| Crystal | Space group | Theory | Result |
|---|---|---|---|
| cubic Ag₃Pt | #221 | MACE-MPA-0 (machine-learned potential) | cell volume V 68.91 Å³; number of formula units Z 1 |
| monoclinic PdNdKO₃ | #12 | r2SCAN meta-GGA | cell volume V 374.2 Å³; number of atoms in the cell 24 |
| MnCo2Ni | I-4m2 | SevenNet-l3i5 (machine-learned potential) | cell volume V (8 atoms) 87.98 Å³ |
| Ca2WTiO6 | C2/m | DFT (PBEsol) | cell volume V 229.4 Å³; number of formula units Z 2 |